Simulation summary

Compound & Space group & Functional & Remark & Result \\
\hline
PtPd$_{2}$ & I4/mmm, tetragonal & DFT (r2SCAN) & - & volume of the conventional unit cell (Z = 2) 90.03 Å³ \\
CGe$_{3}$Si$_{8}$ & P3m1, trigonal & DFT (r2SCAN) & - & unit cell volume 229.1 Å³; number of formula units Z 1 \\
AlCoSe3 & Cmc21 & DFT (r2SCAN) & - & unit cell volume (Z = 4) 375.3 Å³ \\
Fe$_{2}$CoIr & Fm$\bar{3}$m, cubic & DFT (r2SCAN) & - & unit cell volume 203.2 Å³; number of formula units Z 4 \\
Hg2Mg2S3Se & P3m1 & DFT-PBE & - & volume of the unit cell (8 atoms) 207.5 Å³ \\
YCu2Al3 & P6/mmm & r2SCAN+SOC & - & unit-cell volume (Z = 1) 98.53 Å³; volume per atom 16.42 Å³ \\
Zr6PtGa & P4/mmm & DFT (r2SCAN) & - & unit cell volume (8 atoms) 162.7 Å³; volume per atom 20.34 Å³ \\
Cu2PF & P-4m2 & vdW-DF-cx & doubtful: it relaxed to a cell whose proportions differ from the given one's by over 8% & cell volume V 54.86 Å³; number of atoms in the cell 4 \\